CsKRb2Mg4Sb4 (I4mm)
functional: AM05
conventional cell volume: 820.5 Å³
number of atoms in the cell: 24

monoclinic AgYCaS3 (P2_1/m)
functional: r2SCAN
unit cell volume (Z = 2): 267.4 Å³

trigonal ZrHfMgLi2N4 (P3m1)
functional: r2SCAN
cell volume: 101.1 Å³
number of atoms in the cell: 9

trigonal Ni2PtMn3Sb3 (P3m1)
functional: PBEsol
cell volume: 156.4 Å³
number of formula units Z: 1

Cs6Zn2O5 (Cm)
functional: r2SCAN
unit-cell volume (26 atoms): 670.0 Å³
volume per atom: 25.77 Å³

trigonal Zr3MoSTe7 (P3m1)
functional: r2SCAN+rVV10
unit cell volume (Z = 1): 339.3 Å³

orthorhombic Ca2PF (Pmmn)
functional: HSE06
cell volume: 170.8 Å³
number of atoms in the cell: 8

monoclinic Ba4CaSe3S2 (Cm)
functional: PET-OMat-S (machine-learned potential)
volume of the unit cell: 676.8 Å³
number of formula units Z: 2
volume per atom: 33.84 Å³

wurtzite MgS (P6_3mc)
functional: r2SCAN
cell volume: 90.72 Å³
number of atoms in the cell: 4

La15Pt44B16 (P4/mmm)
functional: r2SCAN
cell volume (Z = 1): 1258 Å³
volume per atom: 16.77 Å³

cubic Co4Mo4SiGe3 (P-43m)
functional: PBEsol
unit-cell volume: 171.1 Å³
number of formula units Z: 1
volume per atom: 14.26 Å³

hexagonal GaHf (P-6m2)
functional: PBEsol
unit cell volume (Z = 1): 38.00 Å³